Computed values

We ran r2SCAN on Y8GaAs3Se4 [R-3m, #166] and found that its elastic stiffness constant C11 is 141 GPa, its elastic stiffness constant C12 is 38.9 GPa, its elastic stiffness constant C13 is 49.8 GPa, its elastic stiffness constant C33 is 124 GPa, its elastic stiffness constant C44 is 63.1 GPa and its elastic stiffness constant C14 is -17.4 GPa.
We ran r2SCAN on ZrTaGa [P4/nmm, #129] (remark: elastically unstable) and found that its elastic stiffness constant C11 is 164 GPa, its elastic stiffness constant C12 is 171 GPa, its elastic stiffness constant C13 is 80.7 GPa, its elastic stiffness constant C33 is 294 GPa, its elastic stiffness constant C44 is 76.2 GPa and its elastic stiffness constant C66 is 122 GPa.
We ran r2SCAN on KNd(SO4)2 [P-1] and found that its elastic stiffness constant C11 is 81.3 GPa, its elastic stiffness constant C12 is 29.7 GPa, its elastic stiffness constant C13 is 30.7 GPa, its elastic stiffness constant C22 is 105 GPa, its elastic stiffness constant C23 is 28.6 GPa and its elastic stiffness constant C33 is 42.1 GPa.
When Ca2ZnMoO6 [P21/c] is calculated with r2SCAN, the elastic stiffness constant C11 is 240 GPa, the elastic stiffness constant C12 is 105 GPa, the elastic stiffness constant C13 is 113 GPa, the elastic stiffness constant C22 is 242 GPa, the elastic stiffness constant C23 is 123 GPa and the elastic stiffness constant C33 is 232 GPa.
When La2NiGe3 [Fmmm, #69] is calculated with r2SCAN, the elastic stiffness constant C44 is 52.3 GPa, the elastic stiffness constant C55 is 58.3 GPa and the elastic stiffness constant C66 is 55.0 GPa.
We ran r2SCAN on Ti4GeN2 [Cmcm, #63] and found that its elastic stiffness constant C44 is 111 GPa, its elastic stiffness constant C55 is 146 GPa and its elastic stiffness constant C66 is 154 GPa.
We ran r2SCAN on Li2CdSiS4 [Pmn21, #31] and found that its elastic stiffness constant C11 is 84.7 GPa, its elastic stiffness constant C12 is 33.0 GPa, its elastic stiffness constant C13 is 28.3 GPa, its elastic stiffness constant C22 is 61.4 GPa, its elastic stiffness constant C23 is 26.0 GPa and its elastic stiffness constant C33 is 81.3 GPa.
When Zr5MnSb3 [P-62m, #189] is calculated with r2SCAN, the elastic stiffness constant C11 is 203 GPa, the elastic stiffness constant C12 is 86.3 GPa, the elastic stiffness constant C13 is 54.4 GPa, the elastic stiffness constant C33 is 237 GPa and the elastic stiffness constant C44 is 50.1 GPa.